Computed values

| crystal | space group | theory | lowest optical phonon at the zone centre (negative if imaginary) [cm⁻¹] | mean linear thermal expansion coefficient at 300 K [10⁻⁶/K] | mean Grüneisen parameter at 300 K | heat capacity at constant pressure at 300 K [J/(mol K)] | entropy at 298.15 K [J/(mol K)] |
|---|---|---|---|---|---|---|---|
| MgCd3O4 | P-43m | PET-OMAD-S (machine-learned potential) | 75.24 | 2.436 | 0.343 | 165.36 | 208.08 |